| formula | space group | case | functional | result |
|---|---|---|---|---|
| LuY$_3$La$_2$O$_9$ | P3m1, No. 156 | (10$\bar{1}$0) biaxial strain, ε = +0.8% | DFT-HSE06 | lattice constant c 17.94 angstrom; ρ 6.645 g/cc; avg. NN distance r$_{NN}$ 2.298 angstrom; minimum first-shell coordination distance d$_{min}$ of O 2.215 angstrom; maximum first-shell O–neighbour separation r$_{max}$ 3.189 angstrom; out-of-plane strain ε$_⊥$ for the (10$\bar{1}$0) orientation -1.023 % |
| trigonal elemental selenium | - | copper at a substitutional site, with 5.56% copper | r2SCAN+rVV10 | lattice constant c 4.979 angstrom; average distance from the dopant site to its 2 nearest neighbors 2.420 angstrom; volumetric strain based on volume per atom -5.247 % |
| Nb3S4 | P63/m | Sn substituting for Nb, 1 in 12 | DFT-r2SCAN | lattice constant c 3.452 angstrom; average distance from the dopant site to its 8 nearest neighbors 2.864 angstrom; volumetric strain based on volume per atom 4.750 % |